First-principles data

formula, space group, theory, Wulff shape elongation, flatness of the crystal's equilibrium form, relative area of the most exposed facet family in the Wulff construction [%], Wulff-shape surface energy Σγ_hkl A_hkl/ΣA_hkl [J m⁻²], E_f of a 5 nm nanoparticle [eV atom⁻¹], degree of sphericity of the equilibrium crystal habit
Sc3In2Te6, C2/m, r²SCAN+rVV10, 1.04, 1.84, 39, 0.38, -0.958, 0.85